Calculated properties

With DFT (r2SCAN), we obtain for Ge(001) with an YNi overlayer an interfacial energy σ of -1.19 J/m^2.